Electrons in K2SO4 (Pnma) was studied in r²SCAN with spin–orbit coupling, where its S (300 K, doping 1e+18 cm⁻³) equals -408 μV/K, its S (300 K, doping 1e+19 cm⁻³) equals -217 μV/K and its S (300 K, doping 1e+20 cm⁻³) equals -70 μV/K.